Calculated properties

Task: estimate the SCAN result for FePd (iron palladium) (Pm-3m) (remark: not the ground state).
Answer: M_tot 3.51 μB per formula unit

Task: estimate the DFT-r2SCAN result for Rb3OsSe4 (I4/mmm) (remark: another spin order may be lower).
Answer: total magnetic moment 1.68 μB/formula unit

Task: estimate the DFT-r2SCAN result for MnFe3 (Pmma) (remark: another spin order may be lower).
Answer: total magnetic moment 7.86 μB/formula unit

Q: What does rMS-RPBEl give for NpSi2 (neptunium disilicide) (C2/c)?
A: The magnetic moment is 0.00 μB/formula unit.

Task: estimate the DFT-r2SCAN result for FeNi4 (I4/m).
Answer: magnetic moment 5.82 μB/formula unit

Task: estimate the rev-vdW-DF2 result for Cu5Te3 (R-3m).
Answer: total spin moment per formula unit 0.00 μB

Q: What does r2SCAN+rVV10 give for BiCl (C2/m)?
A: The total spin moment is 0.00 μB/formula unit.

Task: estimate the DFT-r2SCAN result for Zr2GeSiTe2 (P-4m2).
Answer: magnetic moment 0.00 μB/formula unit

Task: estimate the DFT-r2SCAN result for AlPO4 (aluminium phosphate) (P4/m).
Answer: net magnetic moment 0.00 μB per formula unit

Q: What does DFT-r2SCAN give for Mg2BeB3CN (P3m1)?
A: The magnetic moment is 0.00 μB/formula unit.

Q: What does DFT-r2SCAN give for Fe5Co2Ni (P4/mmm)?
A: The total magnetic moment is 18.84 μB per formula unit.

Q: What does DFT-r2SCAN give for Ba3Y4O9 (R3)?
A: The M_tot is 0.00 μB per formula unit.

Task: estimate the r2SCAN+rVV10 result for PbTiSnO6 (P2_1/c).
Answer: total magnetic moment 0.00 μB per formula unit

Q: What does DFT-PBE give for Ca2AuIn (Fm-3m)?
A: The magnetic moment is 0.00 μB per formula unit.

Q: What does DFT-HSE06 give for Co5AlSi4 (P4/mmm) (remark: another spin order may be lower)?
A: The magnetic moment per formula unit is 4.25 μB.

Task: estimate the DFT-r2SCAN result for MgMnNi2C (P4/mmm) (remark: not the ground state).
Answer: net moment per formula unit 2.64 μB

Task: estimate the DFT-r2SCAN result for SnIrO4 (P2_1/c).
Answer: net moment 0.00 μB/formula unit

Task: estimate the DFT-r2SCAN result for Hf4Ni3Rh (Pmm2).
Answer: net moment 0.00 μB/formula unit

Q: What does optB86b-vdW give for TiCoNiAl (F-43m) (remark: doubtful)?
A: The net magnetic moment is 0.73 μB per formula unit.

Q: What does DFT-r2SCAN give for Ta3Ni3BeB2 (P-62m)?
A: The magnetic moment per formula unit is 0.00 μB.

Q: What does WC give for Co2Ru2GeSi (P4mm) (remark: another spin order may be lower)?
A: The magnetic moment per formula unit is 2.25 μB.

Q: What does r2SCAN+rVV10 give for CsRb4SnP3 (C2/m)?
A: The total magnetic moment per formula unit is 0.00 μB.

Task: estimate the DFT-r2SCAN result for Ti2Co2Rh2ZnAl (P-4m2).
Answer: magnetic moment 0.00 μB per formula unit

Q: What does DFT (LDA) give for CoCu2Al2 (I4/mmm) (remark: other calculations of this phase find no net moment)?
A: The total magnetic moment is 1.41 μB/formula unit.

Q: What does DFT-PBEsol give for Rb2MoF6 (P-3m1)?
A: The total spin moment is 2.00 μB per formula unit.

Task: estimate the r2SCAN+rVV10 result for Sr5Bi2O2 (P4/mmm).
Answer: magnetic moment 0.00 μB/formula unit

Q: What does r2SCAN+U give for KMoO(PO4)Cl (P4/nmm)?
A: The magnetic moment is 0.00 μB per formula unit.

Q: What does DFT-r2SCAN give for YO(OH) (P21/m)?
A: The total magnetic moment per formula unit is 0.00 μB.

Task: estimate the DFT-r2SCAN result for ZrMn6Ga2Sn4 (P6/mmm).
Answer: total spin moment 20.39 μB/formula unit

Q: What does r2SCAN+U give for MnO2 (Cmmm) (remark: the magnetic order is undecided)?
A: The net magnetisation per formula unit is 0.13 Bohr magnetons.

Q: What does optPBE-vdW give for Mn3Co4Si (I4/mmm)?
A: The total spin moment is 13.00 μB/formula unit.

Q: What does r2SCANh give for CsRb11(OCN)12 (C2)?
A: The magnetic moment is 0.00 μB per formula unit.